Calculated properties

1. Y<sub>2</sub>Mg<sub>3</sub>Ni<sub>2</sub> [C2/m, no. 12]: r2SCAN lightness (L*) 79, CIE 1976 a* coordinate 4, CIELAB yellow-blue coordinate b* -2, chroma in the CIE L*a*b* colour space 5
2. Y<sub>4</sub>Ru<sub>2</sub>Ag [R-3m, no. 166]: r2SCAN lightness (L*) 79, CIE 1976 a* coordinate 1, CIELAB yellow-blue coordinate b* 5, chroma in the CIE L*a*b* colour space 5
3. Ni<sub>3</sub>PtN [Pm-3m, no. 221]: r2SCAN lightness (L*) 76, CIE 1976 a* coordinate 3, CIELAB yellow-blue coordinate b* 7, chroma in the CIE L*a*b* colour space 8
4. Sc<sub>3</sub>ZrCu<sub>8</sub> [P3m1, no. 156]: r2SCAN lightness (L*) 79, CIE 1976 a* coordinate -3, CIELAB yellow-blue coordinate b* 5, chroma in the CIE L*a*b* colour space 6
5. silver bismuthate (AgBiO<sub>3</sub>) [R-3, no. 148]: r2SCAN lightness (L*) 56, CIE 1976 a* coordinate 0.00, CIELAB yellow-blue coordinate b* 9, chroma in the CIE L*a*b* colour space 9
6. Mg<sub>2</sub>Hf<sub>2</sub>Rh<sub>3</sub> [R-3m, no. 166]: r2SCAN lightness (L*) 77, CIE 1976 a* coordinate -3, CIELAB yellow-blue coordinate b* 10, chroma in the CIE L*a*b* colour space 10
7. Hf<sub>2</sub>MnPt [P4/mmm, no. 123]: r2SCAN lightness (L*) 77, CIE 1976 a* coordinate 0.00, CIELAB yellow-blue coordinate b* -1, chroma in the CIE L*a*b* colour space 1
8. AgPtTe4 [C2/m]: r2SCAN+rVV10 lightness (L*) 88, CIE 1976 a* coordinate -1, CIELAB yellow-blue coordinate b* 4, chroma in the CIE L*a*b* colour space 4
9. LaNi<sub>2</sub>Al<sub>2</sub> [P4/nmm, no. 129]: r2SCAN lightness (L*) 80, CIE 1976 a* coordinate 2, CIELAB yellow-blue coordinate b* 5, chroma in the CIE L*a*b* colour space 5
10. PtZn<sub>8</sub>Ga<sub>2</sub> [C2/m, no. 12]: r2SCAN lightness (L*) 89, CIE 1976 a* coordinate 0.00, CIELAB yellow-blue coordinate b* -1, chroma in the CIE L*a*b* colour space 1
11. Mg<sub>2</sub>PtAl<sub>3</sub> [P6<sub>3</sub>/mmc, no. 194]: r2SCAN lightness (L*) 84, CIE 1976 a* coordinate -2, CIELAB yellow-blue coordinate b* 0.00, chroma in the CIE L*a*b* colour space 2
12. Hf7As2P2 [Imm2]: r2SCAN lightness (L*) 75, CIE 1976 a* coordinate 1, CIELAB yellow-blue coordinate b* 3, chroma in the CIE L*a*b* colour space 3
13. LaSc<sub>2</sub>MgPt<sub>2</sub> [P-3m1, no. 164]: r2SCAN lightness (L*) 78, CIE 1976 a* coordinate -4, CIELAB yellow-blue coordinate b* 12, chroma in the CIE L*a*b* colour space 13
14. Hf<sub>4</sub>InAlC<sub>2</sub> [P-3m1, no. 164]: r2SCAN lightness (L*) 73, CIE 1976 a* coordinate 4, CIELAB yellow-blue coordinate b* 1, chroma in the CIE L*a*b* colour space 4
15. Ti<sub>6</sub>PdSe<sub>2</sub> [P-62m, no. 189]: r2SCAN lightness (L*) 80, CIE 1976 a* coordinate 2, CIELAB yellow-blue coordinate b* 4, chroma in the CIE L*a*b* colour space 5
16. BaIn<sub>4</sub>Sn<sub>2</sub> [Cmmm, no. 65]: r2SCAN lightness (L*) 87, CIE 1976 a* coordinate -2, CIELAB yellow-blue coordinate b* 4, chroma in the CIE L*a*b* colour space 4
17. YNi2Sn3 [I4/mmm]: r2SCAN lightness (L*) 75, CIE 1976 a* coordinate 2, CIELAB yellow-blue coordinate b* 2, chroma in the CIE L*a*b* colour space 3
18. Rh<sub>4</sub>Ga<sub>3</sub>Ge [P4/mmm, no. 123]: r2SCAN lightness (L*) 76, CIE 1976 a* coordinate 1, CIELAB yellow-blue coordinate b* 0.00, chroma in the CIE L*a*b* colour space 1
19. Ba<sub>2</sub>LaYSe<sub>4</sub> [P2/m, no. 10]: r2SCAN+rVV10 lightness (L*) 30, CIE 1976 a* coordinate 13, CIELAB yellow-blue coordinate b* -12, chroma in the CIE L*a*b* colour space 18
20. Y<sub>3</sub>RuZn [Fmmm, no. 69]: r2SCAN lightness (L*) 77, CIE 1976 a* coordinate 0.00, CIELAB yellow-blue coordinate b* 2, chroma in the CIE L*a*b* colour space 2
21. La<sub>6</sub>FeBi<sub>2</sub> [Fm-3m, no. 225]: r2SCAN+rVV10 lightness (L*) 77, CIE 1976 a* coordinate -6, CIELAB yellow-blue coordinate b* 7, chroma in the CIE L*a*b* colour space 9
22. Ru<sub>2</sub>PdGa<sub>3</sub> [P4/mmm, no. 123]: r2SCAN lightness (L*) 71, CIE 1976 a* coordinate -1, CIELAB yellow-blue coordinate b* -3, chroma in the CIE L*a*b* colour space 3
23. Ni<sub>6</sub>ZnIn [P4/mmm, no. 123]: r2SCAN lightness (L*) 85, CIE 1976 a* coordinate 0.00, CIELAB yellow-blue coordinate b* 7, chroma in the CIE L*a*b* colour space 7
24. Ca<sub>4</sub>MgZnGa<sub>2</sub> [R-3m, no. 166]: r2SCAN lightness (L*) 80, CIE 1976 a* coordinate -3, CIELAB yellow-blue coordinate b* -6, chroma in the CIE L*a*b* colour space 6
25. Ca<sub>6</sub>Ag<sub>16</sub>N [Im-3m, no. 229]: r2SCAN lightness (L*) 88, CIE 1976 a* coordinate -1, CIELAB yellow-blue coordinate b* 8, chroma in the CIE L*a*b* colour space 8
26. Dy2Mo3Si4 [P21/c]: r2SCAN lightness (L*) 75, CIE 1976 a* coordinate 0.00, CIELAB yellow-blue coordinate b* 1, chroma in the CIE L*a*b* colour space 1
27. RbCu<sub>4</sub>Se<sub>3</sub> [P4/mmm, no. 123]: r2SCAN lightness (L*) 52, CIE 1976 a* coordinate -2, CIELAB yellow-blue coordinate b* -1, chroma in the CIE L*a*b* colour space 2
28. HfCr2 [Fd-3m]: r2SCAN lightness (L*) 81, CIELAB yellow-blue coordinate b* 4, chroma in the CIE L*a*b* colour space 4
29. Zr<sub>3</sub>PdC [Cmcm, no. 63]: r2SCAN lightness (L*) 78, CIE 1976 a* coordinate -1, CIELAB yellow-blue coordinate b* 13, chroma in the CIE L*a*b* colour space 13
30. Pd<sub>4</sub>AuIn [C2/m, no. 12]: r2SCAN lightness (L*) 80, CIE 1976 a* coordinate 2, CIELAB yellow-blue coordinate b* 5, chroma in the CIE L*a*b* colour space 5
31. CaMgIn<sub>2</sub> [P4/mmm, no. 123]: r2SCAN lightness (L*) 83, CIE 1976 a* coordinate 12, CIELAB yellow-blue coordinate b* 2, chroma in the CIE L*a*b* colour space 12
32. Cr<sub>2</sub>Ni<sub>9</sub>Ge [P4/mmm, no. 123]: r2SCAN lightness (L*) 85, CIE 1976 a* coordinate -1, CIELAB yellow-blue coordinate b* 4, chroma in the CIE L*a*b* colour space 4